Li4AgCu3F12 (space group Im-3) by r2SCAN+U => main component Vzz of the EFG tensor at F 10.3 ×10²¹ V/m², EFG asymmetry (F) 0.07
BaTi3Nb4O17 (space group Cmcm) by DFT-r2SCAN => main component Vzz of the EFG tensor at Ba -21.0 ×10²¹ V/m², EFG asymmetry (Ba) 0.79, magnitude of the Ba quadrupole coupling constant 120 MHz, highest ν_NQR(Ba) 65.8 MHz
KTlSiTe2S (space group C2/m, No. 12) by r2SCAN+rVV10 => main component Vzz of the EFG tensor at Si 1.88 ×10²¹ V/m², EFG asymmetry (Si) 0.90, main component Vzz of the EFG tensor at S -12.4 ×10²¹ V/m², EFG asymmetry (S) 0.53, magnitude of the S quadrupole coupling constant 20.8 MHz, highest ν_NQR(S) 10.9 MHz
intermetallic SrPd2ZnAl (space group I-4m2, No. 119) by DFT-r2SCAN => main component Vzz of the EFG tensor at Sr 4.07 ×10²¹ V/m², EFG asymmetry (Sr) 0.00, magnitude of the Sr quadrupole coupling constant 30.0 MHz, highest ν_NQR(Sr) 5.01 MHz, main component Vzz of the EFG tensor at Pd -4.63 ×10²¹ V/m², EFG asymmetry (Pd) 0.04
LiCd4F10 (space group C2/m) by DFT-r2SCAN => main component Vzz of the EFG tensor at Li -0.149 ×10²¹ V/m², EFG asymmetry (Li) 0.84, magnitude of the Li quadrupole coupling constant 0.144 MHz, highest ν_NQR(Li) 0.080 MHz
Ti2Ni2Cu2GaAl (space group P-4m2, No. 115) by DFT-r2SCAN => main component Vzz of the EFG tensor at Al -0.07 ×10²¹ V/m², EFG asymmetry (Al) 0.00, magnitude of the Al quadrupole coupling constant 0.232 MHz, highest ν_NQR(Al) 0.069 MHz
intermetallic Ta7Mo (space group Pmmm, No. 47) by DFT-r2SCAN => main component Vzz of the EFG tensor at Mo 1.58 ×10²¹ V/m², EFG asymmetry (Mo) 0.09, magnitude of the Mo quadrupole coupling constant 0.838 MHz, highest ν_NQR(Mo) 0.251 MHz
CuGaZrS3 (copper gallium zirconium sulfide) (space group Cmcm, No. 63) by DFT-r2SCAN => main component Vzz of the EFG tensor at Cu 0.59 ×10²¹ V/m², EFG asymmetry (Cu) 0.24, magnitude of the Cu quadrupole coupling constant 3.15 MHz, highest ν_NQR(Cu) 1.59 MHz, main component Vzz of the EFG tensor at Ga 1.93 ×10²¹ V/m², EFG asymmetry (Ga) 0.29
ordered CdSe0.25S0.75 (space group Pmn2_1, No. 31) by r2SCAN+rVV10 => main component Vzz of the EFG tensor at Se 0.49 ×10²¹ V/m², EFG asymmetry (Se) 0.76
CaRhSi2 (calcium rhodium silicide) (space group Pnma, No. 62) by DFT-r2SCAN => main component Vzz of the EFG tensor at Ca 0.27 ×10²¹ V/m², EFG asymmetry (Ca) 0.36, magnitude of the Ca quadrupole coupling constant 0.264 MHz, highest ν_NQR(Ca) 0.056 MHz, main component Vzz of the EFG tensor at Rh -4.66 ×10²¹ V/m², EFG asymmetry (Rh) 0.67
LaRuGa2 (space group Pnma) by DFT-r2SCAN => main component Vzz of the EFG tensor at La 8.06 ×10²¹ V/m², EFG asymmetry (La) 0.98, magnitude of the La quadrupole coupling constant 40.1 MHz, highest ν_NQR(La) 7.71 MHz, main component Vzz of the EFG tensor at Ru 5.69 ×10²¹ V/m², EFG asymmetry (Ru) 0.38
CoTi4Te8 (cobalt titanium telluride) (space group C2/m, No. 12) by r2SCAN+rVV10 => main component Vzz of the EFG tensor at Co 1.03 ×10²¹ V/m², EFG asymmetry (Co) 0.35, magnitude of the Co quadrupole coupling constant 10.4 MHz, highest ν_NQR(Co) 2.21 MHz